Computed values

We ran r²SCAN on MnGa$_2$N$_3$ (space group Imm2) and found that its unit cell volume (12 atoms) is 138.7 Å³ and its volume per atom is 11.56 Å³.